Calculated properties

ZrB2(10-11) [P6/mmm] deposited on SrS2(001) [I4/mcm] by r²SCAN+rVV10 → closest atomic contact across the interface 1.87 Å, interface dipole (ID) -1.16 eV
Pnma ZrGe(110) on Cmcm InI(111) by r²SCAN+rVV10 → closest atomic contact across the interface 2.86 Å, interface dipole (ID) -0.159 eV